Computed values

r²SCAN+D4 run on Sb₄SiTe₇ [P-3m1] finished: volume of the conventional unit cell = 377.8 Å³, number of formula units Z = 1
SOGGA run on LaPdAs (lanthanum palladium arsenide) [P-6m2] finished: cell volume (3 atoms) = 64.46 Å³
LDA run on TiRuRhAl [F-43m] finished: cell volume V (16 atoms) = 214.5 Å³, volume per atom = 13.41 Å³
r2SCAN run on Rb₁₀Cu₂Cd₃Sn₃Sb₂ [Cmcm] finished: volume of the unit cell (Z = 4) = 3153 Å³
rev-vdW-DF2 run on ordered GeTe₀.₅Se₀.₅ [P4/mmm] finished: unit cell volume (4 atoms) = 98.91 Å³
PBE run on ZrSi2O6 [C222] finished: unit-cell volume = 313.3 Å³, number of atoms in the cell = 18
PBEsol run on intermetallic Y₂Zn₈InGa [Immm] finished: cell volume V = 414.1 Å³, number of formula units Z = 2
r2SCAN run on fluorite-type AuGa₂ finished: cell volume V = 226.9 Å³, number of formula units Z = 4
PBEsol run on LaPd₂P₂ (lanthanum palladium phosphide) [I4/mmm] finished: cell volume V (10 atoms) = 170.8 Å³, volume per atom = 17.08 Å³
r2SCAN run on NaPbB5O9 [P21/c] finished: unit-cell volume = 708.5 Å³, number of formula units Z = 4, volume per atom = 11.07 Å³
PBE run on LiNbO2 [P63/mmc] finished: unit cell volume (8 atoms) = 77.76 Å³
PET-OMAD-S (machine-learned potential) run on InGaSb2 [Pmn21] finished: volume of the conventional unit cell = 251.6 Å³, number of formula units Z = 2, volume per atom = 31.45 Å³
HSE06 run on Zn3As2 [P42/nmc] finished: unit cell volume (Z = 8) = 840.4 Å³
PET-OMat-S (machine-learned potential) run on MoCoAl10 [R-3] finished: volume of the conventional unit cell (hexagonal axes, Z = 3) = 544.3 Å³
r²SCAN+rVV10 run on intermetallic SrCuGa [P2₁3] finished: unit cell volume = 278.9 Å³, number of formula units Z = 4, volume per atom = 23.24 Å³
PBEsol run on L12 Pt3Pb [Pm-3m] finished: unit-cell volume (4 atoms) = 67.32 Å³